First-principles data

Within HSE06+D3(BJ), C28H16S2 in P2_1/c, monoclinic (at 6 GPa) (remark: doubtful: the cell isn't fully relaxed) is found to have a lowest optical phonon at the zone centre (negative if imaginary) of 37.46 cm⁻¹.